Calculated properties

At the PBEsol level, Cr₂MgO₅ [Cmcm] shows a ΔEf of -2.04 eV per atom.

According to SevenNet-0+D3(BJ) (machine-learned potential), KAuO2 [C2/m] has a ΔEf of -0.84 eV per atom.

According to r2SCAN, Zr3Mn2Rh [P4/mmm] has a ΔEf of -0.29 eV per atom.

At the r2SCAN level, TiMnSe₃ [C2/m] shows a ΔEf of -1.05 eV per atom.

At the PET-OMAD-S (machine-learned potential) level, AgIn [P21/m] shows a ΔEf of -0.02 eV per atom.

According to SG4, Ti3TaMo8 [Immm] has a ΔEf of -0.16 eV per atom.

In experiments on CrCl2 (Pnnm), the formation enthalpy is -94.5 kcal/mol (orthorhombic, 298 K). At the vdW-DF2 level, CrCl2 [Pnnm] shows a ΔEf of -1.27 eV per atom.

According to r2SCAN+SOC, SnThTl₂S₄ [P2/m] has a ΔEf of -1.11 eV per atom.

According to LDA, Zn₃MgBa₄Ge₄ [I-42m] (remark: doubtful: it includes the strain energy of another functional's geometry) has a ΔEf of -0.52 eV per atom.

According to r2SCAN, CuCa₂Se₃ [P3m1] has a ΔEf of -1.59 eV per atom.

According to r2SCAN, LaPd4Pt [Cmmm] has a ΔEf of -0.66 eV per atom.

According to r2SCAN+D4, InBa₂SbSe₅ [Cmc2₁] has a ΔEf of -1.40 eV per atom.

At the PET-MAD-S 1.6 (machine-learned potential) level, InY₄SeS₂ [I-4m2] shows a ΔEf of -1.76 eV per atom.

According to r2SCAN+rVV10, PdTa₂S₅ [Cmcm] has a ΔEf of -0.97 eV per atom.

At the r2SCAN level, Y2RuCuC [P4/mmm] shows a ΔEf of -0.35 eV per atom.

Measurements on RbBr (Fm-3m) find a formation enthalpy of -95.82 kcal/mol (298 K). At the revTPSS level, rock-salt rubidium bromide shows a ΔEf of -1.83 eV per atom.